First-principles data

[HSE06 + spin-orbit coupling] As4 Mg2 Si1 Sn1 (space group No. 82): undoped Seebeck coefficient at 900 K in the density-of-states scattering model = -922 μV/K
[r2SCAN + spin-orbit coupling] Cu1 In1 S3 Zr1 (space group No. 63) (remark: The undoped crystal's own electrons and holes change the coefficient by 10 μV/K or more up to 10¹⁸ per cm³ at 600 K and up to 10¹⁹ at 900 K, and the second set's often at heavier doping and lower temperature too. Those values hang on the gap, and on giving electrons and holes the same relaxation time. r2SCAN usually makes a gap too narrow. HSE06 gives these bands a gap of 1.14 eV): undoped Seebeck coefficient at 600 K in the density-of-states scattering model = 344 μV/K, undoped Seebeck coefficient at 900 K in the density-of-states scattering model = 199 μV/K
[r2SCAN + spin-orbit coupling] Cd1 Cu2 S1 Se3 Sn1 (space group No. 8) (remark: The undoped crystal's own electrons and holes change the coefficient by 10 μV/K or more up to 10¹⁹ per cm³ at 300 K, up to 10²⁰ at 600 K and up to 10²⁰ at 900 K, and the second set's often at heavier doping and lower temperature too. Those values, of which some even have their sign reversed, hang on the gap, and on giving electrons and holes the same relaxation time. r2SCAN usually makes a gap too narrow. HSE06 gives these bands a gap of 0.71 eV): undoped Seebeck coefficient at room temperature in the density-of-states scattering model = -81 μV/K, undoped Seebeck coefficient at 600 K in the density-of-states scattering model = -47 μV/K, undoped Seebeck coefficient at 900 K in the density-of-states scattering model = -37 μV/K
[r2SCAN + spin-orbit coupling] As1 Bi1 Se3 (space group No. 11) (remark: The undoped crystal's own electrons and holes change the coefficient by 10 μV/K or more up to 10¹⁸ per cm³ at 300 K, up to 10¹⁹ at 600 K and up to 10²⁰ at 900 K, and the second set's often at heavier doping and lower temperature too. Those values hang on the gap, and on giving electrons and holes the same relaxation time. r2SCAN usually makes a gap too narrow. HSE06 gives these bands a gap of 0.30 eV): undoped Seebeck coefficient at room temperature in the density-of-states scattering model = -39 μV/K, undoped Seebeck coefficient at 600 K in the density-of-states scattering model = 49 μV/K, undoped Seebeck coefficient at 900 K in the density-of-states scattering model = 33 μV/K